DFT results

[PBE] antifluorite sodium selenide, 2 GPa: directionally averaged hole effective mass (harmonic mean) = 0.763 m_0
[PBEsol] Sr2OCl2 (space group Cmmm) (remark: doubtful): directionally averaged hole effective mass (harmonic mean) = 1.931 m_0
[WC] rock-salt ZnO (space group Fm-3m): directionally averaged hole effective mass (harmonic mean) = 0.761 m_0 [expt.: ZnO (wurtzite, P63mc): hole mass = 0.59 m_e (single value)]
[PBEsol] pyrite-type ruthenium disulphide (space group Pa-3, cubic): directionally averaged hole effective mass (harmonic mean) = 0.898 m_0, polycrystalline shear modulus in the Voigt-Reuss-Hill approximation = 132.4 GPa, Hill Young's modulus E_H = 324.6 GPa, elastic tensor component C11 = 448.3 GPa, elastic tensor component C12 = 71.72 GPa
[r2SCAN+D3(BJ)] SeTeW, atomically thin sheet, +2% equibiaxial in-plane strain (remark: doubtful): directionally averaged hole effective mass (harmonic mean) = 3.173 m_0
[PBEsol] Cl4Cs3Na (space group Pm-3m, cubic) (remark: doubtful): directionally averaged hole effective mass (harmonic mean) = 1.486 m_0
[GLLB-SC] Na3SbS4 (space group I-43m): directionally averaged hole effective mass (harmonic mean) = 1.109 m_0
[AM05] zinc-blende ZnSe (space group F-43m): directionally averaged hole effective mass (harmonic mean) = 0.235 m_0 [expt.: hole mass = 0.6 m_e (density-of-states)]
[SCAN] BaZrO3 (space group I4/m): directionally averaged hole effective mass (harmonic mean) = 2.270 m_0
[LDA] cubic perovskite cesium cadmium fluoride, +2% (001) biaxial strain (remark: doubtful): directionally averaged hole effective mass (harmonic mean) = 0.945 m_0
[r2SCAN+rVV10] zinc-blende cadmium telluride: directionally averaged hole effective mass (harmonic mean) = 0.202 m_0 [expt.: hole mass = 0.63 m_e (zincblende, 300 K)]
[r2SCAN] GaInN2 (space group R-3m, rhombohedral), keeping the ScGaN2 lattice (remark: doubtful): directionally averaged hole effective mass (harmonic mean) = 0.599 m_0
[WC] Ruddlesden-Popper Ba2SnO4 (space group I4/mmm), at 4.5 GPa: directionally averaged hole effective mass (harmonic mean) = 1.515 m_0
[LDA] rhombohedral barium titanium oxide, under uniaxial strain of +3% in the [0001] direction: directionally averaged hole effective mass (harmonic mean) = 1.164 m_0, energy relative to the unstrained structure = 8.294 meV atom⁻¹, longitudinal stress in uniaxial tension (+) or compression (−) = 7.168 GPa
[PBE] lithium carbodiimide (space group I4/mmm, tetragonal): directionally averaged hole effective mass (harmonic mean) = 1.112 m_0
[r2SCAN] Ba2TiZrO6 (space group P4/mmm) (remark: doubtful): directionally averaged hole effective mass (harmonic mean) = 1.290 m_0